Computed values

crystal  theory  remark  result
I41/amd ZrSiO4(100) on P-3m1 AgScSe2(10-10)  r²SCAN+rVV10 with HSE06 band edges  -  VBO (ZrSiO4 relative to AgScSe2) -3.86 eV; CBO (ZrSiO4 relative to AgScSe2) 1.28 eV
monoclinic ZnWO4(110)/cubic Rb2SnCl6(110) heterointerface  r²SCAN+rVV10 with HSE06 band edges  -  VBO (ZnWO4 relative to Rb2SnCl6) -0.551 eV; CBO (ZnWO4 relative to Rb2SnCl6) 0.0212 eV
rhombohedral AlF3(0001)/tetragonal CdAs2(100) heterointerface  r²SCAN+rVV10 with HSE06 band edges  -  VBO (AlF3 relative to CdAs2) -7.05 eV; CBO (AlF3 relative to CdAs2) 2.79 eV
orthorhombic YAlO3(100)/rock-salt TbN(100) heterointerface  r²SCAN+rVV10 with HSE06 band edges  4f levels left out  VBO (YAlO3 relative to TbN) -3.67 eV; CBO (YAlO3 relative to TbN) 2.96 eV
trirutile MgTa2O6(100)/orthorhombic BaTiO3(100) heterointerface  r²SCAN+rVV10 with HSE06 band edges  -  VBO (MgTa2O6 relative to BaTiO3) -0.29 eV; CBO (MgTa2O6 relative to BaTiO3) 0.64 eV
cubic MnS(100)/orthorhombic Si2CN4(100) heterointerface  r²SCAN+rVV10 with HSE06 band edges  -  VBO (MnS relative to Si2CN4) 1.05 eV; CBO (MnS relative to Si2CN4) -1.90 eV
orthorhombic AgCu2PS4(010)/6H SiC(10-10) heterointerface  r²SCAN+rVV10 with HSE06 band edges  -  VBO (AgCu2PS4 relative to SiC) 0.620 eV; CBO (AgCu2PS4 relative to SiC) 0.200 eV
orthorhombic BaTiO3(100)/spinel ZnCr2O4(100) heterointerface  r²SCAN+rVV10 with HSE06 band edges  -  VBO (BaTiO3 relative to ZnCr2O4) 0.313 eV; CBO (BaTiO3 relative to ZnCr2O4) -0.428 eV